Ce(HPO3)2 in P-3m1
functional: r2SCAN+rVV10
hydrostatic pressure coefficient of the energy gap: 10.9 meV/GPa
calculated slope of E_g versus the natural logarithm of volume: -0.24 eV
calculated derivative of the smallest direct gap with respect to ln V: -0.31 eV
bulk modulus under hydrostatic loading: 21.7 GPa